Simulation summary

| Compound | Symmetry | System | Method | Mean atomic volume [Å3/atom] |
|---|---|---|---|---|
| HgZn2S3 | #156 | - | r2SCAN+D3(BJ) | 21.2 |
| NaPd2AlO6 | #8 | - | r2SCAN+rVV10 | 12.7 |
| orthorhombic perovskite ytterbium orthochromite | - | - | r2SCAN | 10.6 |
| CsCl-type IrAl | - | under 4 GPa pressure | r2SCAN | 13.2 |